Computed values

With r2SCAN+rVV10, we obtain for Fd-3m Si(100) on C2221 Y3TaO7(010), fit 2 a work of separation of 1.32 J/m², a smallest cross-interface atomic separation of 1.67 angstrom and an interface dipole barrier of 1.37 eV.